Formula & Space group & Functional & Result \\
\hline
monoclinic TlGe$_2$Se$_4$ & Cm, No. 8 & r²SCAN+rVV10 & unit cell volume 795.2 Å³; number of formula units Z 4; volume per atom 28.40 Å³ \\
MgSnN2 & P3m1 & PBE+D3 & unit cell volume 58.45 Å³; number of formula units Z 1 \\
monoclinic Pb$_2$SnZnTe$_4$ & Pm, No. 6 & PBEsol & unit cell volume 288.9 Å³; number of atoms in the cell 8; volume per atom 36.11 Å³ \\
triclinic AsP$_3$O$_4$F$_4$ & P1, No. 1 & r²SCAN+D3(BJ) & unit cell volume 190.1 Å³; number of formula units Z 1; volume per atom 15.84 Å³ \\
KTaN2 & I-42d & MS-B86bl & unit cell volume 305.5 Å³; number of atoms in the cell 16 \\
hexagonal CrVS$_4$ & P$\bar{6}$m2, No. 187 & PBE+D3(BJ) & unit cell volume (Z = 1) 95.67 Å³ \\
tetragonal LuNb$_2$Al$_4$ & I4/mmm, No. 139 & optB88-vdW & unit cell volume 255.8 Å³; number of formula units Z 2; volume per atom 18.27 Å³ \\
trigonal Ga$_3$N$_2$Sb & P3m1, No. 156 & PET-MAD-S 1.6 (machine-learned potential) & unit cell volume 192.0 Å³; number of formula units Z 2; volume per atom 16.00 Å³ \\
monoclinic Bi$_4$SeS$_3$Cl$_4$ & Pm, No. 6 & PBE+D3(BJ) & unit cell volume (Z = 1) 310.2 Å³ \\
Pd5CdSe & P4/mmm & PBEsol & unit cell volume 111.6 Å³; number of formula units Z 1 \\
monoclinic MnFeXeF$_8$ & P2/m, No. 10 & r²SCAN+rVV10 & unit cell volume (Z = 1) 189.8 Å³ \\
orthorhombic Ta$_2$Ni$_3$PdAu$_2$ & C222, No. 21 & PBEsol & unit cell volume 225.8 Å³; number of formula units Z 2 \\
trigonal Ti$_2$PtS$_3$Se$_3$ & P3m1, No. 156 & optB88-vdW & unit cell volume (Z = 1) 193.6 Å³; volume per atom 21.51 Å³ \\
tetragonal CsRb$_2$PO$_4$ & I$\bar{4}$2m, No. 121 & vdW-DF-cx & unit cell volume (Z = 2) 322.8 Å³ \\
HfVPd6 & P63/mmc & r2SCAN & unit cell volume 243.0 Å³; number of formula units Z 2 \\
trigonal SeS & P3$_2$21, No. 154 & r²SCAN+D4 & unit cell volume 158.5 Å³; number of formula units Z 3 \\
tetragonal KLaCo$_2$O$_6$ & P4/mmm, No. 123 & PBEsol & unit cell volume (Z = 1) 107.8 Å³ \\
monoclinic BaPt$_2$Sb$_2$ & C2/m, No. 12 & PBEsol & unit cell volume (Z = 4) 473.5 Å³ \\
rhombohedral ZnRuP$_2$ & R3m, No. 160 & vdW-DF & unit cell volume (hexagonal axes, Z = 3) 242.7 Å³; volume per atom 20.23 Å³ \\
Rb2PdSSe & Cm & r2SCAN & unit cell volume 1123 Å³; number of formula units Z 8 \\
trigonal Cd$_5$HgS$_2$Te$_4$ & P3m1, No. 156 & HSE06 & unit cell volume 382.7 Å³; number of formula units Z 1 \\
orthorhombic ZnBiI & Cmcm, No. 63 & r²SCAN+D3(BJ) & unit cell volume 429.3 Å³; number of formula units Z 4 \\
monoclinic Rb$_3$LiMn$_2$ScF$_{11}$ & C2/m, No. 12 & r²SCAN+U & unit cell volume (72 atoms) 1052 Å³; volume per atom 14.61 Å³ \\
trigonal SrMgZnF$_6$ & P312, No. 149 & BEEF-vdW & unit cell volume 133.2 Å³; number of atoms in the cell 9 \\